Calculated properties

C7H6O3S (P21/c) by r2SCAN+rVV10 → energy above hull 315 meV/atom, cohesive energy 4.93 eV/atom, density 1.71 g/cm³